Calculations on Al2CO (I-42d) with MACE-MPA-0 (machine-learned potential) yield a unit cell volume (16 atoms) of 183.6 Å³.

Calculations on CuRhLaGe$_2$ (I$\bar{4}$m2, tetragonal) with DFT-r2SCAN yield a unit-cell volume of 185.4 Å³ and a number of formula units Z of 2.

Calculations on Os$_2$LiRbO$_6$ (P6$_3$/mmc, hexagonal) with DFT-r2SCAN yield a cell volume of 266.6 Å³ and a number of formula units Z of 2.

Calculations on TiOBr (Pmmn, orthorhombic) with vdW-DF-cx yield a volume of the unit cell (6 atoms) of 106.8 Å³.

Calculations on A15 AlMo$_3$ (Pm$\bar{3}$n, cubic) with PET-OMat-S (machine-learned potential) yield a unit-cell volume (8 atoms) of 122.0 Å³.

Calculations on InLiTe$_2$ (R$\bar{3}$m, rhombohedral) with r²SCAN+rVV10 yield a cell volume V (hexagonal axes) of 322.4 Å³ and a number of atoms in the cell of 12.

Calculations on TiO$_2$ (R3m, rhombohedral) with r²SCAN+D3(BJ) yield a unit cell volume (hexagonal axes) of 101.4 Å³, a number of atoms in the cell of 9 and a volume per atom of 11.27 Å³.

With r²SCAN+rVV10, we obtain for CuBiNaBr$_5$ (C2/c, monoclinic) a cell volume V of 983.7 Å³, a number of formula units Z of 4 and a volume per atom of 30.74 Å³.

Calculations on Pd6BiSb2 (P-62m) with DFT-r2SCAN yield a volume of the conventional unit cell of 160.7 Å³, a number of formula units Z of 1 and a volume per atom of 17.85 Å³.

Calculations on Ti$_5$HfC$_3$N$_3$ (P4mm, tetragonal) with PET-MAD-S 1.6 (machine-learned potential) yield a cell volume of 123.8 Å³ and a number of formula units Z of 1.

Calculations on ordered CdS$_{0.5}$Te$_{0.5}$ (R3m, rhombohedral) with DFT-PBEsol yield a volume of the conventional unit cell (hexagonal axes) of 351.5 Å³ and a number of atoms in the cell of 12.

Calculations on CuVMoO6 (C2) with DFT-r2SCAN yield a unit cell volume of 391.7 Å³, a number of atoms in the cell of 36 and a volume per atom of 10.88 Å³.

With MACE-MPA-0+D3(BJ) (machine-learned potential), we obtain for fergusonite NbDyO$_4$ a volume of the unit cell (24 atoms) of 300.1 Å³.

With TM, we obtain for Nb$_2$ZrN (P4/nmm, tetragonal) a unit-cell volume of 122.1 Å³ and a number of formula units Z of 2.

Calculations on SnMgO$_3$ (C2/m, monoclinic) with rigid-ion Morse (force field) yield a unit-cell volume of 239.3 Å³, a number of formula units Z of 4 and a volume per atom of 11.97 Å³.

With DFT-r2SCAN, we obtain for Pt$_4$Ni$_4$V$_3$ (Immm, orthorhombic) a volume of the conventional unit cell of 283.6 Å³ and a number of atoms in the cell of 22.

With r²SCAN+rVV10, we obtain for KYGeS3 (#62) a unit cell volume of 604.6 Å³, a number of formula units Z of 4 and a volume per atom of 25.19 Å³.

With DFT-PBEsol, we obtain for B$_2$Al$_4$AsSb$_5$ (P3m1, trigonal) a unit cell volume (Z = 1) of 291.4 Å³.

With vdW-DF-C09, we obtain for hcp Mg a cell volume of 45.13 Å³, a number of atoms in the cell of 2 and a volume per atom of 22.57 Å³.

With PET-OMat-S (machine-learned potential), we obtain for Mo$_3$NbSi$_3$Ge (Pm, monoclinic) a cell volume (8 atoms) of 124.1 Å³ and a volume per atom of 15.52 Å³.

Calculations on CdPt4Zn3 (I4/mmm) with DFT-r2SCAN yield a volume of the unit cell of 239.4 Å³ and a number of atoms in the cell of 16.

Calculations on Sm2FeRh5B2 (#127) with DFT-r2SCAN yield a volume of the unit cell (Z = 2) of 290.0 Å³.

With HSE12s, we obtain for ordered Mg$_{0.75}$Zn$_{0.25}$Se (I$\bar{4}$2m, tetragonal) a volume of the unit cell (16 atoms) of 405.1 Å³ and a volume per atom of 25.32 Å³.

With DFT-r2SCAN, we obtain for fluorite-type RaF$_2$ a unit-cell volume of 261.0 Å³ and a number of atoms in the cell of 12.